Computed values

- B2 IrSc: r2SCAN phonon-limited resistivity at 300 K 3 μΩ cm